Calculated properties

According to r²SCAN, Hf₂Pt₉Bi (P4/mmm, tetragonal) has an enthalpy of formation of -0.8 eV/atom.